With r²SCAN, we obtain for trigonal CaCu₂S₂ in P3̄m1 a me* of 0.24 m_e.